Q: What does r2SCAN give for Cu2IrZn [#123]?
A: The width of the hyperbolic frequency range is 0.00 eV and the interband ε_2 averaged over 800–2500 nm is 26.

Task: estimate the r2SCAN result for B2Co2Mg [#70].
Answer: width of the hyperbolic frequency range 0.20 eV and interband ε_2 averaged over 800–2500 nm 29

Task: estimate the r2SCAN result for Ca2IrZn6 [#164].
Answer: width of the hyperbolic frequency range 0.00 eV and interband ε_2 averaged over 800–2500 nm 49

Q: What does r2SCAN give for ScMgGa [P63/mmc]?
A: The width of the hyperbolic frequency range is 0.00 eV and the interband ε_2 averaged over 800–2500 nm is 32.

Q: What does r2SCAN give for AuCa3Ni [#12]?
A: The width of the hyperbolic frequency range is 0.00 eV and the interband ε_2 averaged over 800–2500 nm is 35.

Q: What does r2SCAN give for Co4Cu [I4/m]?
A: The width of the hyperbolic frequency range is 0.00 eV and the interband ε_2 averaged over 800–2500 nm is 35.

Task: estimate the r2SCAN result for YSc3Ni4 [R-3m].
Answer: width of the hyperbolic frequency range 0.00 eV and interband ε_2 averaged over 800–2500 nm 25

Q: What does r2SCAN give for CaPt4Sr2Zn3 [#115]?
A: The width of the hyperbolic frequency range is 0.00 eV and the interband ε_2 averaged over 800–2500 nm is 34.

Q: What does r2SCAN give for Nb7Zr [#166]?
A: The width of the hyperbolic frequency range is 0.00 eV and the interband ε_2 averaged over 800–2500 nm is 22.

Q: What does r2SCAN give for Al6CaPt4 [#187]?
A: The width of the hyperbolic frequency range is 0.00 eV and the interband ε_2 averaged over 800–2500 nm is 49.

Task: estimate the r²SCAN+U result for FeO7Sr3Ti [#107].
Answer: width of the hyperbolic frequency range 0.52 eV and interband ε_2 averaged over 800–2500 nm 1.1

Q: What does r2SCAN give for C2GaHf4Sb [#187]?
A: The width of the hyperbolic frequency range is 0.00 eV and the interband ε_2 averaged over 800–2500 nm is 39.

Task: estimate the r2SCAN result for AgZn14Al [Amm2].
Answer: width of the hyperbolic frequency range 0.00 eV and interband ε_2 averaged over 800–2500 nm 31

Task: estimate the r²SCAN+rVV10 result for BiPdSb [#31].
Answer: width of the hyperbolic frequency range 0.00 eV and interband ε_2 averaged over 800–2500 nm 37

Task: estimate the r2SCAN result for La4Mg [#87].
Answer: width of the hyperbolic frequency range 0.00 eV and interband ε_2 averaged over 800–2500 nm 62

Q: What does r2SCAN give for AuPtSr3 [#65]?
A: The width of the hyperbolic frequency range is 0.00 eV and the interband ε_2 averaged over 800–2500 nm is 27.